When La4Ti2W7O27 (P321) is calculated with r²SCAN, the V/N is 13.1 Å³ per atom.

We ran r²SCAN on V4Al3 (I4/mmm) and found that its V/N is 14.2 Å³ per atom.

When KMo3S3 (P6_3/m) is calculated with r²SCAN, the V/N is 21.5 Å³ per atom.

When Be7B2C3 (R3m) is calculated with r²SCAN, the V/N is 6.8 Å³ per atom.